rhombohedral Y2VRh3 [R-3m]
functional: GGA-PBEsol
volume of the conventional unit cell (hexagonal axes): 309.7 Å³
number of atoms in the cell: 18
volume per atom: 17.21 Å³

orthorhombic Sc4Ni3PtPd4Zn2Cd2 [Fmm2]
functional: GGA-PBEsol
unit cell volume: 977.1 Å³
number of atoms in the cell: 64

LiBS2 [R3m]
functional: PET-OMat-S (machine-learned potential)
unit cell volume (hexagonal axes): 183.4 Å³
number of atoms in the cell: 12

orthorhombic YMnO3
functional: r²SCAN
unit cell volume (Z = 4): 225.6 Å³

hexagonal Dy3NiGaS7 [P63]
functional: r²SCAN
conventional cell volume (Z = 2): 485.8 Å³

monoclinic GeSb2Se5 [P21/c]
functional: r2SCAN+rVV10
conventional cell volume: 1809 Å³
number of atoms in the cell: 64
volume per atom: 28.26 Å³

ZrSSe [C2/m]
functional: PBE+D3(BJ)
volume of the unit cell (Z = 4): 276.9 Å³

tetragonal Nb2SiC [P4/mmm]
functional: GGA-PBEsol
volume of the conventional unit cell: 55.49 Å³
number of atoms in the cell: 4

tetragonal Ba2BiNbO6 [P4/mmm]
functional: CHGNet 0.3.0 (machine-learned potential)
unit cell volume: 164.6 Å³
number of formula units Z: 1
volume per atom: 16.46 Å³

tetragonal AgSe [I4/m]
functional: DFT-LDA
unit cell volume (Z = 8): 357.5 Å³
volume per atom: 22.35 Å³

monoclinic In3Ga3Sb2As3P [Cm]
functional: HSE
unit cell volume: 649.0 Å³
number of formula units Z: 2

monoclinic Mg2Zn2SeTe3 [Cm]
functional: PET-MAD-S 1.6 (machine-learned potential)
unit-cell volume: 468.3 Å³
number of formula units Z: 2